Computed values

Task: estimate the r²SCAN result for TaNbO2 (space group R-3m).
Answer: volume of the conventional unit cell (hexagonal axes) 448.9 Å³ and number of formula units Z 9

Task: estimate the PBEsol result for Mn₂VCo₄Ga (space group Amm2, #38) (remark: doubtful: it relaxed to a cell whose proportions differ from the given one's by over 8%).
Answer: volume of the conventional unit cell 362.2 Å³ and number of formula units Z 4

Task: estimate the PBEsol result for Mg₂CuIn (space group P4/mmm, #123).
Answer: volume of the conventional unit cell (8 atoms) 149.8 Å³ and volume per atom 18.72 Å³

Task: estimate the PBEsol result for antifluorite Li2Te (space group Fm-3m).
Answer: volume of the conventional unit cell (Z = 4) 268.8 Å³ and volume per atom 22.40 Å³

Task: estimate the r²SCAN+U result for CsBaCrF₆ (space group F-43m, #216).
Answer: volume of the conventional unit cell (36 atoms) 601.9 Å³

Q: What does SG4 give for NbCu₆Al₅ (space group Cmmm, #65)?
A: The volume of the conventional unit cell is 320.4 Å³ and the number of atoms in the cell is 24.

Q: What does r²SCAN give for BaAg₂GeS₄ (space group I222, #23)?
A: The volume of the conventional unit cell (Z = 2) is 382.6 Å³.

Q: What does PET-MAD-S 1.6 (machine-learned potential) give for Rb2ScAlF4Cl4 (space group I4/mmm)?
A: The volume of the conventional unit cell is 506.9 Å³ and the number of atoms in the cell is 24.

Q: What does TPSS give for Mg₃BeP₂O (space group P4/mmm, #123)?
A: The volume of the conventional unit cell (7 atoms) is 120.9 Å³.

Q: What does r²SCAN give for CaIrAl₄As₂ (space group R-3m, #166)?
A: The volume of the conventional unit cell (hexagonal axes) is 481.9 Å³ and the number of formula units Z is 3.

Q: What does r²SCAN+rVV10 give for CsSrBrCl₂ (space group Cmcm, #63)?
A: The volume of the conventional unit cell (20 atoms) is 689.8 Å³.

Q: What does HSE06 give for La₆BiPSe₄ (space group C2/m, #12)?
A: The volume of the conventional unit cell is 704.5 Å³ and the number of atoms in the cell is 24.